Task: estimate the DFT-r2SCAN result for Zr2Ta4In3C3 (space group C2/c).
Answer: states at the Fermi level per eV per atom of its element (Zr 4d) 0.40, states at the Fermi level per eV per atom of its element (Ta 5d) 0.49, states at the Fermi level per eV per atom of its element (In 5s) 0.010, states at the Fermi level per eV per atom of its element (In 5p) 0.14 and states at the Fermi level per eV per atom of its element (C 2p) 0.057

Task: estimate the r2SCAN+rVV10 result for AlInP₂(100) [P4̄m2] [zincblende (110)] covered by SrV₂O₆(001) [Pnma].
Answer: work of separation 0.92 J/m², shortest distance across 1.76 Å and interface dipole -0.68 eV

Task: estimate the DFT-r2SCAN result for MnIr₆Al₅ (space group Cmmm, orthorhombic).
Answer: magnetisation 0.33 T and spin polarisation at Fermi level 37 %

Q: What does DFT-HSE06 give for the Lu₂MoO₆ (103) surface (space group I4̄2m, tetragonal) (top layer O, then O and Lu, from the bulk band edges)?
A: The surface electron affinity is 3.5 eV.

Q: What does DFT-r2SCAN give for Pt₂AgSn₄ (space group R3̄m, rhombohedral)?
A: The states at Fermi level with spin-orbit coupling is 0.33 per eV per atom.

Task: estimate the DFT-r2SCAN result for the Zr₅BN₄ (100) surface (space group I4/m, tetragonal) (top layer a half-occupied layer of ZrN, then ZrN, ZrN and ZrN).
Answer: work function 2.2 eV

Task: estimate the DFT-r2SCAN result for the CaPbO₃ (010) surface (space group Pnma, orthorhombic) (top layer O, then Pb, from the bulk band edges).
Answer: surface ionization energy 6.3 eV

Q: What does r2SCAN+rVV10 give for C12H34B12N4 (space group P-1)?
A: The electrons per atom (filled shells, C 2p) is 2.9, the band centre from the valence band top (filled shells, C 2p) is -4.82 eV, the electrons per atom (filled shells, H 1s) is 0.8, the band centre from the valence band top (filled shells, H 1s) is -3.99 eV, the electrons per atom (filled shells, B 2p) is 2.4 and the band centre from the valence band top (filled shells, B 2p) is -1.97 eV.